Computed values

L10 VRh by r2SCAN meta-GGA → interband ε2 (0.5 eV) 30, interband ε2 (0.75 eV) 12, interband ε2 (1 eV) 11, interband ε2 (1.25 eV) 25, interband ε2 (1.5 eV) 40, interband ε2 (2 eV) 47
LaCu₄P₃ [P4/mmm], O substituting for P (O_P) (4-fold site), site fraction 1/12 by r2SCAN meta-GGA → lattice constant a 3.849 Å, lattice constant c 8.376 Å, mean distance from the doped site to its 4 nearest neighbours 2.158 Å, change in volume per atom -1.795 %
AgV2(PO4)(P2O7) [C2/c] by r2SCAN+U → bulk modulus 107 GPa
MgZn₃Se₄ [P4̄3m] by DFT (PBEsol) → mean electron mass 0.11 m_e
HgMn₃I₈ [R3̄m] by r2SCAN+U+rVV10 → nearest neighbours (Mn–I) 2.92 Å, nearest neighbours (Hg–I) 3.00 Å
Mg₄IrPdGe₂ [P6̄m2] by HSE06 hybrid DFT → energy of formation -0.56 eV/atom
FrTbZnSe3 [Cmcm] by HSE06 hybrid DFT (remark: 4f levels left out) → theoretical band gap 2.98 eV
Ba₄Zn₄N [I4/mmm] by r2SCAN+rVV10 → net moment 0.00 μB/atom
AlB₁₂C₂ [Cm], at 300 kelvin by r2SCAN meta-GGA → lattice thermal conductivity within one 100 nm grain (a) 16 W/(m K), lattice thermal conductivity within one 100 nm grain (b) 18 W/(m K), lattice thermal conductivity within one 100 nm grain (c) 15 W/(m K)
SrBi₂O₆ [P3̄1m] by r2SCAN meta-GGA → specific heat at 300 K 0.301 J/(g K)
Pd₂P(110) slab [Cmc2₁], 7.9 Å slab by HSE06 hybrid DFT → theoretical band gap 0.00 eV
Sr₃NiGa₁₀ [Pmmm] by r2SCAN meta-GGA → plasma frequency 3.90 eV, rms Fermi velocity 5.65 ×10⁵ m/s, resistivity times mean free path 19.6 ×10⁻¹⁶ Ω m², lowest plasma frequency 2.47 eV, highest plasma frequency 4.45 eV, resistivity times mean free path along best axis 14.8 ×10⁻¹⁶ Ω m²
indium(II) sulfide [P6₃/mmc], at 300 kelvin by r2SCAN+rVV10 → lattice thermal conductivity within one 100 nm grain (a) 7.8 W/(m K), lattice thermal conductivity within one 100 nm grain (b) 7.8 W/(m K), lattice thermal conductivity within one 100 nm grain (c) 1.0 W/(m K)
Li2MnSbSe4 [P2/m] by r2SCAN meta-GGA → net moment 0.53 μB/atom
RuZn₂Al [Immm], 99Ru Mössbauer spectrum by r2SCAN meta-GGA → isomer shift against Ru metal (Ru) -0.52 mm/s, quadrupole coupling (Ru) -0.54 mm/s, field gradient Vzz (Ru) -7.03 ×10²¹ V/m², field gradient's asymmetry (Ru) 0.01
SrS3 [Pc] by HSE06 hybrid DFT → theoretical band gap 2.27 eV
MoO(OH) [P21/m] by r2SCAN+U+rVV10 → volume 10.4 Å³/atom
HgMnCl6 [C2/m] by DFT-LDA → hole mass (harmonic mean over directions) 1.107 m_e, largest spin moment on one atom 2.708 μB
TiScBr₆ [R3̄] by GAM → net moment 0.12 μB/atom
CuGa(SO₄)₂ [C2/m] by r2SCAN meta-GGA → density 3.57 g/cm³
Ba₂CuZn [R3m] by WC → density of states within about 0.2 eV of the Fermi level 0.831 states/eV per atom, mean Fermi velocity 3.965 10⁵ m/s
C₁₀H₁₂Co₂N₂O₁₀ [P2₁/c] by r2SCAN+rVV10 shifted to the HSE06 gap → refractive index at 589 nm (at 21° from c) 1.64, refractive index at 589 nm (at 20° from a) 1.70, refractive index at 589 nm (along b) 1.72
o-trizirconium tetranitride, P substituting for N (P_N), equilibrated with the material's decomposition phases, lattice site 4c (0.36, 0.25, 0.48) by r2SCAN with HSE06 band edges → formation energy with Fermi level in mid gap 2.23 eV
MnMoSe₄ [P6̄m2], at 300 kelvin by r2SCAN+rVV10 → lattice thermal conductivity 28 W/(m K), isotopically pure lattice thermal conductivity 30 W/(m K), lattice thermal conductivity in 100 nm grains 12 W/(m K), lattice thermal diffusivity 15 mm²/s, isochoric heat capacity 1.85 MJ/(m³ K), heat capacity weighted anharmonic linewidth percent of frequency 0.48